Computed values

Within EAM (force field), WTi [Cmmm, #65] is found to have a cell volume (4 atoms) of 67.16 Å³.
CuPt-ordered InGaSb2 [R3m] was studied in DFT (r2SCAN), where its unit cell volume (hexagonal axes, 12 atoms) equals 384.7 Å³ and its volume per atom equals 32.06 Å³.
In2V3ZrC2 [P3m1, #156] was studied in PET-MAD-S 1.6 (machine-learned potential), where its conventional cell volume equals 116.0 Å³, its number of atoms in the cell equals 8 and its volume per atom equals 14.50 Å³.
Within HSE06+D3, Sb2O3 [Pnma, #62] is found to have a conventional cell volume of 332.2 Å³ and a number of atoms in the cell of 20.
AlIn3As4 [Pmm2, #25] was studied in RPBE, where its cell volume (8 atoms) equals 232.9 Å³ and its volume per atom equals 29.12 Å³.
Within DFT-PBEsol, Pd10Mn [C2/m, #12] is found to have a unit-cell volume (22 atoms) of 317.7 Å³.
Sn2NiLa [Cmcm, #63] was studied in MACE-MPA-0 (machine-learned potential), where its volume of the unit cell equals 383.1 Å³ and its number of formula units Z equals 4.
Zn2PtCa2 [C2/m, #12] was studied in DFT (r2SCAN), where its unit cell volume (Z = 4) equals 450.0 Å³.
CaF2-type CoSi2 was studied in DFT-PBEsol, where its cell volume V (12 atoms) equals 151.1 Å³.
Within DFT-PBEsol, Mn3Co4Ni [Amm2] is found to have a unit cell volume (Z = 2) of 160.4 Å³.
Within PBE+D3(BJ), InSe [R3m, #160] is found to have a unit cell volume (hexagonal axes, 12 atoms) of 348.4 Å³.
Within rSCAN, Pb5S4Se [I4/mmm, #139] is found to have a volume of the conventional unit cell of 539.3 Å³ and a number of atoms in the cell of 20.
Within GFN1-xTB (tight binding), Mo3TaSe8 [Pmm2, #25] is found to have a volume of the conventional unit cell (12 atoms) of 234.0 Å³ and a volume per atom of 19.50 Å³.
Within MACE-MPA-0 (machine-learned potential), Nb3CrN4 [C2/m] (remark: not the ground state) is found to have a unit cell volume (16 atoms) of 168.3 Å³.
Within DFT-PBE, NiTi3Si4 [Pm, #6] is found to have a conventional cell volume (8 atoms) of 114.0 Å³.
Within DFT (r2SCAN), RhCsGeSe2S2 [R3, #146] is found to have a unit cell volume (hexagonal axes, 42 atoms) of 1242 Å³.
Within DFT-PBEsol, Zn2HgCdTe4 [P-4m2, #115] is found to have a conventional cell volume of 247.8 Å³, a number of atoms in the cell of 8 and a volume per atom of 30.97 Å³.
Within r2SCAN+D3(BJ), CdCu2AuSc4 [R-3m, #166] is found to have a volume of the unit cell (hexagonal axes) of 443.1 Å³ and a number of atoms in the cell of 24.
Within r2SCAN+rVV10, RuMoP [P-62m, #189] is found to have a cell volume of 121.4 Å³ and a number of formula units Z of 3.
Within DFT-PBEsol, CuPtCo5 [I4mm, #107] is found to have a unit-cell volume (14 atoms) of 158.7 Å³.
Within DFT-PBEsol, PbSnCo [Ima2, #46] is found to have a cell volume V of 227.4 Å³ and a number of formula units Z of 4.
Within DFT-PBEsol, Cr2NiScO6 [R3, #146] is found to have a cell volume V (hexagonal axes) of 292.7 Å³ and a number of formula units Z of 3.
B2 AlCo [Pm-3m, #221] was studied in EAM (force field), where its conventional cell volume equals 26.15 Å³ and its number of formula units Z equals 1.
InScCu2O4 [R-3m, #166] was studied in DFT (r2SCAN), where its unit cell volume (hexagonal axes) equals 316.3 Å³ and its number of formula units Z equals 3.